| formula | space group | functional | remark | total magnetic moment [μB/formula unit] |
|---|---|---|---|---|
| tetragonal Co$_{4}$Mn$_{5}$Pd | P4/mmm, tetragonal | revTPSS | another spin order may be lower | 21.16 |
| tetragonal B$_{4}$Ir$_{4}$Sm | P4$_{2}$/n, tetragonal | DFT (PBE) | 4f moments left out | 0.00 |